Computed values

## Fe(SeO3)F (space group P21/c), at 300 K
r2SCAN+U results
lattice contribution to the thermal conductivity: 4.6 W/(m·K)
phonon thermal conductivity of the isotopically pure crystal: 4.6 W/(m·K)
lattice thermal conductivity of a polycrystal with 100 nm grains: 3.1 W/(m·K)
lattice heat diffusivity: 1.9 mm²/s
CV/V: 2.47 MJ/(m³ K)
specific-heat-weighted anharmonic phonon linewidth in percent of frequency: 2.0

## Lu3BiO3 (space group C2/m), at 300 K
r2SCAN meta-GGA results
median mean free path of heat carriers: 6.7 nm
median speed of heat-carrying phonons: 1.8 km/s
median τ of heat-carrying phonons: 4.7 ps

## Cu3OsCl8 (space group C222)
r2SCAN meta-GGA results
saturation magnetisation μ_0M_s: 0.14 T
spin polarization P at the Fermi energy: -97 %

## SrMg2Al2N4 (space group Cm)
r2SCAN meta-GGA results
conduction-band density-of-states effective mass: 0.31 m_0
conduction band effective density of states Nc at 300 K: 4.4e+18 per cm³
E_CB2 − E_CB1: 0.99 eV
hole mass: 1.3 m_0
hole DOS mass mdh: 2.1 m_0
valence band effective density of states Nv at 300 K: 7.5e+19 per cm³

## Sn2GeSi (space group Pmm2)
PET-OMat-S (machine-learned potential) results
lowest zone-center optical phonon frequency (negative if imaginary): 58.03 cm^-1

## AgTeO3 (space group P21/c)
r2SCAN meta-GGA results
calculated smallest direct gap: 2.34 eV
bandgap calculated with spin–orbit coupling (SOC): 2.25 eV

## Hf4GaSnC2 (space group P-6m2)
r2SCAN meta-GGA results
Vzz(Ga): -16.7 ×10²¹ V/m²
EFG asymmetry parameter η at the Ga site: 0.00
size of the Ga NMR quadrupolar coupling CQ: 68.9 MHz
highest nuclear quadrupole resonance frequency of gallium: 34.5 MHz
Vzz(Sn): -29.4 ×10²¹ V/m²
EFG asymmetry parameter η at the Sn site: 0.00

## DyCoO3 (space group Pnma)
r2SCAN+U shifted to the HSE06 gap results
long-wavelength index of refraction: 2.35
ε∞: 5.51
refractive index at 589 nm: 2.48
long-wavelength Δn: 0.047
Δn at 589 nm: 0.060
Abbe number (νd): 12

## C2H8CuMoN2O4 (space group P21/c)
r2SCAN+rVV10 results
electron m* (∥ b): 10 m_0
effective mass mn* for electrons 4° away from the a axis: 16 m_0

## ScNiRhPd (space group Pmmm)
r2SCAN with spin–orbit coupling results
spin magnetization: 0.21 T

## U2Co6Al19 (space group C2/m)
r2SCAN meta-GGA results
highest spin moment in any atom-centred sphere: 2.38 Bohr magnetons

## Sr2Zn2GeSn (space group P-6m2)
MACE-MPA-0 (machine-learned potential) results
G_Hill: 26.34 GPa
VRH Young's modulus: 65.79 GPa
elastic constant C11: 99.67 GPa
elastic constant C12: 36.59 GPa
elastic constant C13: 29.48 GPa
elastic constant C33: 42.42 GPa

## P41212 TeO2(101) on P4/nmm LaOBr(001)
r2SCAN+rVV10 results
work of separation: 0.245 J/m2
minimum atom–atom distance between film and substrate: 3.23 Å
potential step due to the interface dipole: -0.0739 eV

## In3Ge (space group I4/mmm)
DFT-LDA results
mean magnitude of the group velocity on the Fermi surface: 11.01 10⁵ m/s

## BaPdGa3 (space group I4mm)
r2SCAN meta-GGA results
σ_abs/V for a small spherical nanoparticle in water at λ = 400–700 nm: 24 μm²/μm³
σ_abs/V for a small spherical nanoparticle in water at λ = 700–1350 nm: 3.3 μm²/μm³

## Lu5Sn3 (space group P63/mcm)
r2SCAN meta-GGA results
ε′(633 nm): 7.5
ε2 at 633 nm: 23